hexagonal Ti2SiGe (No. 187) was studied in optB88-vdW, where its volume of the unit cell (4 atoms) equals 71.24 Å³ and its volume per atom equals 17.81 Å³. Within PET-MAD-S 1.6 (machine-learned potential), TaSi3CGe3 (Pmm2) is found to have a volume of the unit cell of 152.0 Å³, a number of atoms in the cell of 8 and a volume per atom of 19.01 Å³. Within GGA-PBEsol, ZrMoSn2S8 (C2/m) is found to have a volume of the unit cell (24 atoms) of 536.1 Å³. cubic Zn3BeSe4 (No. 215) was studied in HSE, where its volume of the unit cell (8 atoms) equals 172.1 Å³ and its volume per atom equals 21.51 Å³. Within r²SCAN, TaFe2 (P63/mmc) is found to have a volume of the unit cell of 162.0 Å³, a number of formula units Z of 4 and a volume per atom of 13.50 Å³. Ba2CaSe3 (P-3m1) was studied in r²SCAN+rVV10, where its volume of the unit cell (Z = 1) equals 194.7 Å³. cubic Os6La4O19 (No. 197) was studied in GGA-PBEsol, where its volume of the unit cell equals 733.7 Å³ and its number of atoms in the cell equals 58. orthorhombic Al3AuRu2 (No. 65) was studied in r²SCAN, where its volume of the unit cell equals 166.6 Å³, its number of atoms in the cell equals 12 and its volume per atom equals 13.88 Å³.